DFT results

## hexagonal Sn1 Ti2 (space group P63/mmc, #194)
vdW-DF3-opt2 results
conventional cell volume (Z = 2): 108.0 Å³
volume per atom: 18.00 Å³

## rhombohedral Be2 Cs1 F8 Mo1 (space group R-3, #148)
r2SCAN+U results
volume of the unit cell (hexagonal axes, Z = 3): 553.7 Å³
volume per atom: 15.38 Å³